| Crystal | Symmetry | System | Functional | Remark | Result |
|---|---|---|---|---|---|
| WIrGe | F-43m | - | DFT (LDA) | - | DOS within ~0.2 eV of EF 0.748 states/eV per atom; average Fermi velocity 3.678 10⁵ m/s |
| RhIrRuTa | Pmmm | on the lattice of TaRuIrCo | DFT (LDA) | - | DOS within ~0.2 eV of EF 0.695 states/eV per atom; average Fermi velocity 5.149 10⁵ m/s |
| HfZr2Pt3Sn3 | Amm2 | on the lattice of HfZr2Pt3Zn3 | DFT (PBEsol) | - | DOS within ~0.2 eV of EF 0.726 states/eV per atom |
| AlB2-type TiB2 | P6/mmm | +2.4% biaxial strain in the (10-10) plane | HSEsol | - | DOS within ~0.2 eV of EF 0.103 states/eV per atom; strain energy per atom 19.84 meV/atom; average of the two in-plane principal stresses (tension taken as positive) 15.31 GPa |
| AgMgBa(1 0 0) surface | I4/mmm | 9.4 Å film | DFT (LDA) | doubtful | DOS within ~0.2 eV of EF 0.663 states/eV per atom |
| ZnIr2Sc2 | Immm | on the lattice of Sc2Co2Zn | DFT (r2SCAN) | - | DOS within ~0.2 eV of EF 0.546 states/eV per atom |
| Ni3Mo | I4/mmm | on the lattice of MoPt3 | PBEsol+SOC | - | DOS within ~0.2 eV of EF 1.127 states/eV per atom; largest atomic spin magnetic moment 0.002 μB |
| SnCu2O3 | Imm2 | - | DFT (PBEsol) | - | DOS within ~0.2 eV of EF 0.235 states/eV per atom |
| Cu2GeS3 | Imm2 | +1.2% uniaxial strain along [001] | DFT (r2SCAN) | - | DOS within ~0.2 eV of EF 0.057 states/eV per atom; strain energy per atom 0.461 meV/atom; uniaxial tensile stress (negative in compression) 0.701 GPa |
| Se | C2/m | at 4 GPa | HSE06+D3(BJ) | - | DOS within ~0.2 eV of EF 0.101 states/eV per atom |
| B2 YbZn | Pm-3m | - | DFT (PBEsol) | - | DOS within ~0.2 eV of EF 0.470 states/eV per atom; average Fermi velocity 6.769 10⁵ m/s |
| Ru2NiAl3 | P4/mmm | - | LAK | - | DOS within ~0.2 eV of EF 0.514 states/eV per atom |
| MoFe2AuN | P4/mmm | - | mBEEF | - | DOS within ~0.2 eV of EF 0.617 states/eV per atom; spin polarisation near the Fermi level -53.59 %; largest atomic spin magnetic moment 2.772 μB |
| MoWY2Si2C | Cm | -1% uniaxial strain along [001] | hybrid DFT (HSE06) | - | DOS within ~0.2 eV of EF 0.147 states/eV per atom |
| Ti2ZrZn | P4mm | - | hybrid DFT (HSE06) | - | DOS within ~0.2 eV of EF 0.800 states/eV per atom; average Fermi velocity 3.380 10⁵ m/s |
| Y2GaBP4 | Pm | - | MGGAC | - | DOS within ~0.2 eV of EF 0.134 states/eV per atom |